| crystal | space group | case | experimental value | method | result |
|---|---|---|---|---|---|
| Ba3Pt2As4 | C2/m | - | - | r2SCAN+rVV10 | worst-axis resistivity scaling figure of merit ρ0 × λ 91.2 ×10⁻¹⁶ Ω m² |
| Cu₂Pd₅Si(001) slab | Pbam, #55 | - | - | DFT-r2SCAN | surface energy γ 1.61 J/m^2 |
| OsThB₄(110) slab | Cmmm, #65 | - | - | r2SCAN+rVV10 | WF 4.17 eV |
| BeCu₂SiS₄ | I4̄2m, #121 | H at an interstitial site (Hᵢ) | - | r2SCAN with HSE06 band edges | trap level Et − Ev (1+/1−) 1.04 eV; trap depth Ec − Et (1+/1−) 1.67 eV |
| NaTaO₃ (sodium tantalate) | Cmcm, #63 | - | NaTaO3 (Pnma): density 7.127 g/cm³ (single crystal) | DFT-r2SCAN | theoretical density 7.11 g/cc |
| Yb2HfH8 | Imm2 | - | - | DFT-r2SCAN | Yb 5d PDOS per atom integrated over occupied states 1.8; occupied Yb 5d band center relative to the valence band maximum -5.33 eV; Yb 4f PDOS per atom integrated over occupied states 13.8; occupied Yb 4f band center relative to the valence band maximum -0.28 eV; Hf 5d PDOS per atom integrated over occupied states 2.9; occupied Hf 5d band center relative to the valence band maximum -4.68 eV |
| Pd₅Ba₂Ge₄ | Cmce, #64 | - | - | DFT-r2SCAN | modulus of rigidity 32.9 GPa; modulus of elasticity 87.3 GPa; Poisson's ratio 0.33; theoretical density 7.84 g/cc; modulus of hydrostatic compression 82.5 GPa; A^U 0.47 |
| In₃AsTe₃ | Pmm2, #25 | - | - | DFT-r2SCAN | theoretical density 5.49 g/cc; energy relative to competing phases 13 meV per atom; atomization energy per atom 2.83 eV per atom |